Calculated properties

compound & symmetry & case & theory & remark & scalar surface stress ½ Tr f (positive if tensile) [N/m] \\
\hline
(100)-oriented NbSiAs surface & No. 129 & terminated by NbSiAs over NbSiAs & r²SCAN & - & 0.9 \\
(110)-oriented Zn₃Zr₃C surface & No. 227 & terminated by half a plane of ZnC over 2 Zr & r²SCAN & - & 0.4 \\
(112̄0)-oriented In₄CdAs₄S surface & No. 160 & terminated by In4CdAs4S over In4CdAs4S & r2SCAN+rVV10 & - & 0.4 \\
(001)-oriented Ru₂GdGe₂ surface & No. 139 & terminated by half a plane of Gd over Ge & r²SCAN & - & 0.2 \\
(0001)-oriented Sn₂Ti₆O surface & No. 164 & terminated by half a plane of O over Sn & r²SCAN & - & 0.6 \\
(100)-oriented As₂S₅ surface & No. 43 & terminated by AsS over S & r2SCAN+rVV10 & - & -0.3 \\
(130)-oriented Sc₇AsS₅ surface & No. 63 & terminated by ScAs (out of Sc₃As) over 2 Sc (out of Sc₃As) and 2 S & r²SCAN & - & 1.5 \\
AlTi2O5 & Cmcm & (100) surface, ending in AlTi2O5 over AlTi2O5 & r²SCAN & - & 2.1 \\
(010)-oriented ordered HgTe₀.₇₅Se₀.₂₅ surface & No. 31 & terminated by Hg₂Te₂ over HgTeSe & r2SCAN+rVV10 & - & 0.4 \\
(010)-oriented ordered ZrAsTe₀.₅Se₀.₅ surface & No. 44 & terminated by As over Zr₂TeSe & r²SCAN & - & 0.9 \\
(110)-oriented NaTl-type ZnLi surface & - & terminated by ZnLi over ZnLi & r²SCAN & - & -0.5 \\
(100)-oriented ω-Al₇Cu₂Fe surface & - & terminated by Cu over 2 Al & r²SCAN & - & 1.2 \\
LaPt2B & P6222 & (0001) surface, ending in half a plane of B over LaPt2 & r²SCAN & - & 0.4 \\
(021)-oriented base-centered orthorhombic (BCO) NiTi surface & - & terminated by Ni over Ti & r²SCAN & - & 1.4 \\
La3Pt4Ga4 & Immm & (001) surface, ending in half a plane of LaPt2 over La & r²SCAN & - & 1.6 \\
(011)-oriented Nb₂LaN₃ surface & No. 71 & terminated by half a plane of La over N & r²SCAN & - & 1.3 \\
CsNdTe2 & R-3m & (10-14) surface, ending in Te over CsNd & r2SCAN+rVV10 & 4f levels left out & 0.3 \\
(110)-oriented half-Heusler BiNiMg surface & - & terminated by BiNiMg over BiNiMg & r²SCAN & - & 0.9 \\
(001)-oriented Pd₅CrAs surface & No. 123 & terminated by half a plane of As over 2 Pd & r²SCAN & - & 1.4 \\
La2PtAs2 & P63/mmc & (10-10) surface, ending in As (out of La2As) over 2 La (out of La2As) and Pt2As2 & r2SCAN+rVV10 & - & 1.0 \\
(210)-oriented FeTiP surface & No. 62 & terminated by P over Ti & r²SCAN & - & 1.7 \\
(111)-oriented SnPb₃Te₄ surface & No. 123 & terminated by half a plane of SnTe over PbTe & r2SCAN+rVV10 & - & 0.0 \\
(001)-oriented Rh₂SrB₂ surface & No. 70 & terminated by Rh over SrB₂ & r²SCAN & - & 0.4 \\
(201̄)-oriented Cr₅S₈ surface & No. 12 & terminated by half a plane of Cr over 3 S & r²SCAN & - & 0.2 \\
(110)-oriented marcasite-type NiSe₂ surface & - & terminated by Se over Se and 2 Ni & r²SCAN & - & 2.1 \\
(120)-oriented wurtz-stannite CdAg₂SiS₄ surface & - & terminated by Ag over S, Cd (out of CdS), S (out of CdS) and S & r²SCAN & - & 0.1 \\
ErIrSi & Pnma & (101) surface, ending in Er2Si over Ir & r²SCAN & - & 1.2 \\
(010)-oriented ordered Ba₀.₇₅Ca₀.₂₅O surface & No. 38 & terminated by half a plane of Ba over O & r²SCAN & - & 0.6 \\
(011)-oriented RbF·H₂O surface & No. 62 & terminated by H over O, H and Rb & r²SCAN & - & 0.2 \\
(010)-oriented DyK₃As₂S₈ surface & No. 15 & terminated by K (out of KS₂) over half a plane of K, 2 S (out of KS₂) and 2 As & r2SCAN+rVV10 & 4f levels left out & 0.2 \\
(010)-oriented double perovskite IrZnLa₂O₆ surface & - & terminated by half a plane of O over half a plane of O, La, O, ZnIr, O, La, 2 O, 2 O and La & r²SCAN & - & 0.3 \\
(101̄0)-oriented GaTi₂N surface & No. 194 & terminated by half a plane of N over Ti₂Ga & r²SCAN & - & 0.4 \\